Simulation summary

Crystal  Symmetry  Theory  Result
FrTaCl6  C2/c, no. 15  r²SCAN+rVV10  nearest neighbours (Ta–Cl) 2.36 Å; nearest neighbours (Fr–Cl) 3.59 Å
PaTeI2  Cm, no. 8  r²SCAN+rVV10  nearest neighbours (Pa–Te) 3.05 Å; nearest neighbours (Pa–I) 3.11 Å
BiFe2InO6  R3  r²SCAN+U  nearest neighbours (Fe–O) 1.94 Å; nearest neighbours (In–O) 2.17 Å; nearest neighbours (Bi–O) 2.34 Å
K2SrCdI6  R3, no. 146  r²SCAN+rVV10  nearest neighbours (Cd–I) 2.98 Å; nearest neighbours (Sr–I) 3.22 Å; nearest neighbours (K–I) 3.43 Å
Zr8C4O  P-4m2  r²SCAN  nearest neighbours (Zr–C) 2.21 Å; nearest neighbours (Zr–O) 2.32 Å
Ca3MgGa  Pm-3m, no. 221  r²SCAN  nearest neighbours (Ca–Ga) 3.24 Å; nearest neighbours (Ca–Mg) 3.42 Å; nearest neighbours (Ca–Ca) 3.52 Å
TlPdGaF6  P312, no. 149  r²SCAN  nearest neighbours (Ga–F) 1.90 Å; nearest neighbours (Pd–F) 2.18 Å; nearest neighbours (Tl–F) 2.78 Å
RhGeS3  C2/m, no. 12  r²SCAN+rVV10  nearest neighbours (Ge–S) 2.21 Å; nearest neighbours (Rh–S) 2.34 Å
La2NiBi  Pnma, no. 62  r²SCAN+rVV10  nearest neighbours (Ni–Ni) 2.52 Å; nearest neighbours (La–Ni) 2.67 Å; nearest neighbours (Ni–Bi) 2.85 Å
Li2Ba2Pb7(P4O13)2(P2O7)2  P-1  r²SCAN  nearest neighbours (P–O) 1.49 Å; nearest neighbours (Li–O) 1.90 Å; nearest neighbours (Pb–O) 2.38 Å; nearest neighbours (Ba–O) 2.71 Å
double perovskite Sm2MgIrO6  -  r²SCAN  nearest neighbours (Ir–O) 1.99 Å; nearest neighbours (Mg–O) 2.03 Å; nearest neighbours (Sm–O) 2.32 Å
Tl2Ag2TeS4  C2/m, no. 12  r²SCAN  nearest neighbours (Ag–S) 2.54 Å; nearest neighbours (Te–S) 2.72 Å; nearest neighbours (Tl–S) 3.15 Å
CeH2CP2O6  C2/m, no. 12  r²SCAN+U  nearest neighbours (H–C) 1.10 Å; nearest neighbours (P–O) 1.52 Å; nearest neighbours (Ce–O) 2.28 Å
Pb2SnS3  Imm2, no. 44  r²SCAN+rVV10  nearest neighbours (Sn–S) 2.80 Å; nearest neighbours (Pb–S) 2.91 Å
BaSe2  I4_1/amd, no. 141  r²SCAN+rVV10  nearest neighbours (Se–Se) 2.43 Å; nearest neighbours (Ba–Se) 3.35 Å
Sc4PdAl  F-43m  r²SCAN  nearest neighbours (Sc–Pd) 2.69 Å; nearest neighbours (Al–Al) 2.92 Å; nearest neighbours (Sc–Al) 3.03 Å
Y6SbP3Se2  C2/m, no. 12  r²SCAN  nearest neighbours (Y–P) 2.79 Å; nearest neighbours (Y–Se) 2.94 Å; nearest neighbours (Y–Sb) 3.00 Å
U2O2Te  I4/mmm, no. 139  r²SCAN  nearest neighbours (U–O) 2.35 Å; nearest neighbours (U–Te) 3.44 Å
Ni12Pt2Ge7  P-6, no. 174  r²SCAN  nearest neighbours (Ni–Ge) 2.29 Å; nearest neighbours (Pt–Ge) 2.72 Å
Co3Ir  Cmmm  r²SCAN  nearest neighbours (Co–Co) 2.56 Å; nearest neighbours (Co–Ir) 2.56 Å
UAs2O6  C2/m, no. 12  r²SCAN+rVV10  nearest neighbours (As–O) 1.76 Å; nearest neighbours (U–O) 1.79 Å
NaInNpCl6  P-31c, no. 163  r²SCAN+U  nearest neighbours (Np–Cl) 2.62 Å; nearest neighbours (Na–Cl) 2.80 Å; nearest neighbours (In–Cl) 3.16 Å
Rh6SiB2  Immm, no. 71  r²SCAN  nearest neighbours (B–B) 1.84 Å; nearest neighbours (Rh–B) 2.13 Å; nearest neighbours (Rh–Si) 2.36 Å
ZrTa4Ru5  P4/mmm  r²SCAN  nearest neighbours (Ta–Ru) 2.64 Å; nearest neighbours (Zr–Ru) 2.95 Å